First-principles data

## ScCoH₆ (F4̄3m)
r2SCAN results
magnetic moment: 0.00 μB per formula unit

## AcNpTiO₆ (P312)
r2SCAN results
magnetic moment: 2.00 μB per formula unit

## CoRhCl₆ (R3̄)
r2SCAN results
remark: another spin order may be lower
magnetic moment: 3.98 μB per formula unit

## SrCrFeP₂ (I4̄m2)
HSE06 results
remark: other calculations of this phase find no net moment
magnetic moment: 4.74 μB per formula unit